[r2SCAN] ZrLa3 (No. 139): field gradient Vzz (Zr) = -4.16 ×10²¹ V/m², field gradient's asymmetry (Zr) = 0.00, quadrupole coupling size (Zr) = 17.7 MHz, highest NQR line (Zr) = 5.32 MHz
[r2SCAN] ThCr2Si2-type Co2NdP2: net moment without 4f moments = 1.74 μB per formula unit, magnetisation without 4f moments = 0.27 T, spin polarisation at Fermi level percent without 4f moments = 15
[HSE06+D3] Er2SeS2 (No. 71): formation energy = -2.29 eV/atom
[r²SCAN+rVV10] PtSrBaSi (No. 160): states at the Fermi level = 0.91 per eV per atom